Ag3RuF8 [C222] was studied in r2SCAN meta-GGA, where its energy above hull equals 80 meV/atom, its cohesive energy equals 3.37 eV/atom, its states at Fermi level equals 0.14 per eV per atom, its unenhanced Sommerfeld coefficient equals 3.8 mJ/(mol K²) and its density equals 4.42 g/cm³.

Within r2SCAN meta-GGA, La2NiRh3Ge4 [P-4m2] is found to have an energy above hull of 71 meV/atom, a cohesive energy of 5.28 eV/atom, a states at Fermi level of 0.60 per eV per atom, an unenhanced Sommerfeld coefficient of 14.2 mJ/(mol K²) and a density of 8.45 g/cm³.

BaScAu2Sb2 [P-3m1] was studied in r²SCAN+rVV10, where its energy above hull equals 92 meV/atom, its cohesive energy equals 4.12 eV/atom, its states at Fermi level equals 0.55 per eV per atom, its unenhanced Sommerfeld coefficient equals 7.86 mJ/(mol K²), its density equals 8.80 g/cm³ and its formation energy with spin-orbit coupling equals -0.853 eV/atom.

La6RhIr3 [P21/m] was studied in r2SCAN meta-GGA, where its energy above hull equals 21 meV/atom, its cohesive energy equals 5.76 eV/atom, its states at Fermi level equals 0.53 per eV per atom, its unenhanced Sommerfeld coefficient equals 12.5 mJ/(mol K²), its density equals 8.74 g/cm³ and its formation energy with spin-orbit coupling equals -0.695 eV/atom.

Ba2InZrO6 [Fm-3m] was studied in r2SCAN meta-GGA, where its energy above hull equals 67 meV/atom, its cohesive energy equals 5.72 eV/atom, its states at Fermi level equals 0.56 per eV per atom, its unenhanced Sommerfeld coefficient equals 13.2 mJ/(mol K²) and its density equals 6.35 g/cm³.

Within r2SCAN meta-GGA, Hf5Co2 [C2/c] is found to have an energy above hull of 78 meV/atom, a cohesive energy of 6.05 eV/atom, a states at Fermi level of 0.75 per eV per atom, an unenhanced Sommerfeld coefficient of 12.46 mJ/(mol K²), a density of 12.64 g/cm³ and a formation energy with spin-orbit coupling of -0.166 eV/atom.

Ni2MnS4 [Imma] was studied in r2SCAN meta-GGA, where its energy above hull equals 16 meV/atom, its cohesive energy equals 4.12 eV/atom, its states at Fermi level equals 0.38 per eV per atom, its unenhanced Sommerfeld coefficient equals 6.30 mJ/(mol K²) and its density equals 4.48 g/cm³.

Within r2SCAN meta-GGA, BaLaGe2 [Cmcm] is found to have an energy above hull of 1 meV/atom, a cohesive energy of 4.26 eV/atom, a states at Fermi level of 0.25 per eV per atom, an unenhanced Sommerfeld coefficient of 2.32 mJ/(mol K²) and a density of 5.72 g/cm³.

Within r2SCAN meta-GGA, Fe5Co4Ge [C2/m] is found to have an energy above hull of 13 meV/atom, a cohesive energy of 4.79 eV/atom, a states at Fermi level of 0.30 per eV per atom, an unenhanced Sommerfeld coefficient of 7.1 mJ/(mol K²) and a density of 8.45 g/cm³.

Cs2KAg2F7 [I4/mmm] was studied in r2SCAN meta-GGA, where its energy above hull equals 26 meV/atom, its cohesive energy equals 3.38 eV/atom, its states at Fermi level equals 0.21 per eV per atom, its unenhanced Sommerfeld coefficient equals 6.1 mJ/(mol K²) and its density equals 4.88 g/cm³.

Fe4GaGe3 [R3] was studied in r2SCAN meta-GGA, where its energy above hull equals 143 meV/atom, its cohesive energy equals 4.08 eV/atom, its states at Fermi level equals 0.45 per eV per atom, its unenhanced Sommerfeld coefficient equals 8.56 mJ/(mol K²) and its density equals 8.15 g/cm³.

Zr2PdPtGa2 [P-6m2] was studied in r2SCAN meta-GGA, where its energy above hull equals 65 meV/atom, its cohesive energy equals 5.36 eV/atom, its states at Fermi level equals 0.38 per eV per atom, its unenhanced Sommerfeld coefficient equals 5.46 mJ/(mol K²), its density equals 10.06 g/cm³ and its formation energy with spin-orbit coupling equals -0.879 eV/atom.

Within r²SCAN+rVV10, La3MgO [Pmmm] is found to have an energy above hull of 96 meV/atom, a cohesive energy of 4.71 eV/atom, a states at Fermi level of 0.88 per eV per atom, an unenhanced Sommerfeld coefficient of 10.40 mJ/(mol K²) and a density of 5.61 g/cm³.

Within r2SCAN meta-GGA, CoRh3Ga4 [P4/mmm] is found to have an energy above hull of 1 meV/atom, a cohesive energy of 4.64 eV/atom, a states at Fermi level of 0.25 per eV per atom, an unenhanced Sommerfeld coefficient of 4.72 mJ/(mol K²) and a density of 10.23 g/cm³.

Rh5CuGa6 [Immm] was studied in r2SCAN meta-GGA, where its energy above hull equals 50 meV/atom, its cohesive energy equals 4.60 eV/atom, its states at Fermi level equals 0.37 per eV per atom, its unenhanced Sommerfeld coefficient equals 10.4 mJ/(mol K²) and its density equals 10.2 g/cm³.

PdPt14Ga [Amm2] was studied in r2SCAN meta-GGA, where its energy above hull equals 38 meV/atom, its cohesive energy equals 5.49 eV/atom, its states at Fermi level equals 1.52 per eV per atom, its unenhanced Sommerfeld coefficient equals 57.4 mJ/(mol K²), its density equals 19.82 g/cm³ and its formation energy with spin-orbit coupling equals -0.087 eV/atom.

Within r²SCAN+rVV10, Ba12RhAu5 [C2/m] is found to have an energy above hull of 22 meV/atom, a cohesive energy of 3.33 eV/atom, a states at Fermi level of 0.76 per eV per atom, an unenhanced Sommerfeld coefficient of 32.2 mJ/(mol K²), a density of 5.33 g/cm³ and a formation energy with spin-orbit coupling of -0.462 eV/atom.

Within r2SCAN meta-GGA, Ag2Au3Zn8 [C2/m] is found to have an energy above hull of 80 meV/atom, a cohesive energy of 2.22 eV/atom, a states at Fermi level of 0.23 per eV per atom, an unenhanced Sommerfeld coefficient of 7.0 mJ/(mol K²), a density of 10.6 g/cm³ and a formation energy with spin-orbit coupling of -0.085 eV/atom.

chromium diphosphide (CrP2) [Cmc21] was studied in r2SCAN meta-GGA, where its energy above hull equals 96 meV/atom, its cohesive energy equals 3.75 eV/atom, its states at Fermi level equals 0.07 per eV per atom, its unenhanced Sommerfeld coefficient equals 0.54 mJ/(mol K²) and its density equals 4.93 g/cm³.

Within r2SCAN meta-GGA, Ca5Pd6Sn6 [Im-3m] is found to have an energy above hull of 22 meV/atom, a cohesive energy of 3.99 eV/atom, a states at Fermi level of 0.33 per eV per atom, an unenhanced Sommerfeld coefficient of 13.1 mJ/(mol K²), a density of 6.62 g/cm³ and a formation energy with spin-orbit coupling of -0.778 eV/atom.

YPd4 [I4/m] was studied in r2SCAN meta-GGA, where its energy above hull equals 61 meV/atom, its cohesive energy equals 4.75 eV/atom, its states at Fermi level equals 0.44 per eV per atom, its unenhanced Sommerfeld coefficient equals 5.20 mJ/(mol K²) and its density equals 10.11 g/cm³.

SrRh5P3 [Cmcm] was studied in r2SCAN meta-GGA, where its energy above hull equals 78 meV/atom, its cohesive energy equals 5.22 eV/atom, its states at Fermi level equals 0.32 per eV per atom, its unenhanced Sommerfeld coefficient equals 6.75 mJ/(mol K²) and its density equals 8.05 g/cm³.

Within r2SCAN meta-GGA, CaLa3Pt8 [R3m] is found to have an energy above hull of 2 meV/atom, a cohesive energy of 6.08 eV/atom, a states at Fermi level of 0.52 per eV per atom, an unenhanced Sommerfeld coefficient of 14.6 mJ/(mol K²), a density of 14.22 g/cm³ and a formation energy with spin-orbit coupling of -1.112 eV/atom.

Pd5Cu6Au [Immm] was studied in r2SCAN meta-GGA, where its energy above hull equals 0.0 meV/atom, its cohesive energy equals 4.08 eV/atom, its states at Fermi level equals 0.26 per eV per atom, its unenhanced Sommerfeld coefficient equals 7.2 mJ/(mol K²), its density equals 11.46 g/cm³ and its formation energy with spin-orbit coupling equals -0.141 eV/atom.

Within r2SCAN meta-GGA, ZrTiSbP [P-3m1] is found to have an energy above hull of 14 meV/atom, a cohesive energy of 5.21 eV/atom, a states at Fermi level of 0.30 per eV per atom, an unenhanced Sommerfeld coefficient of 2.88 mJ/(mol K²), a density of 6.16 g/cm³ and a formation energy with spin-orbit coupling of -1.139 eV/atom.

Within r2SCAN meta-GGA, Y2Pd3GaSn4 [P-4m2] is found to have an energy above hull of 80 meV/atom, a cohesive energy of 4.29 eV/atom, a states at Fermi level of 0.23 per eV per atom, an unenhanced Sommerfeld coefficient of 5.5 mJ/(mol K²), a density of 8.01 g/cm³ and a formation energy with spin-orbit coupling of -0.650 eV/atom.

Ba3Sr6In [P21/m] was studied in r2SCAN meta-GGA, where its energy above hull equals 73 meV/atom, its cohesive energy equals 2.00 eV/atom, its states at Fermi level equals 0.58 per eV per atom, its unenhanced Sommerfeld coefficient equals 13.6 mJ/(mol K²) and its density equals 3.17 g/cm³.

Ba5In6 [P-6m2] was studied in r2SCAN meta-GGA, where its energy above hull equals 43 meV/atom, its cohesive energy equals 2.79 eV/atom, its states at Fermi level equals 0.57 per eV per atom, its unenhanced Sommerfeld coefficient equals 14.9 mJ/(mol K²) and its density equals 5.60 g/cm³.

MoCr7 [R-3m] was studied in r2SCAN meta-GGA, where its energy above hull equals 57 meV/atom, its cohesive energy equals 3.70 eV/atom, its states at Fermi level equals 0.15 per eV per atom, its unenhanced Sommerfeld coefficient equals 2.80 mJ/(mol K²) and its density equals 7.16 g/cm³.

Within r2SCAN meta-GGA, Sc2CuSn6 [Cmmm] is found to have an energy above hull of 76 meV/atom, a cohesive energy of 3.79 eV/atom, a states at Fermi level of 0.32 per eV per atom, an unenhanced Sommerfeld coefficient of 6.75 mJ/(mol K²), a density of 6.95 g/cm³ and a formation energy with spin-orbit coupling of -0.283 eV/atom.

Within r2SCAN meta-GGA, TiMnAl6 [P4/mmm] is found to have an energy above hull of 0.0 meV/atom, a cohesive energy of 4.03 eV/atom, a states at Fermi level of 0.27 per eV per atom, an unenhanced Sommerfeld coefficient of 5.12 mJ/(mol K²) and a density of 3.70 g/cm³.

CaRh2PdB [P4/mmm] was studied in r2SCAN meta-GGA, where its energy above hull equals 98 meV/atom, its cohesive energy equals 5.18 eV/atom, its states at Fermi level equals 0.67 per eV per atom, its unenhanced Sommerfeld coefficient equals 7.90 mJ/(mol K²) and its density equals 8.14 g/cm³.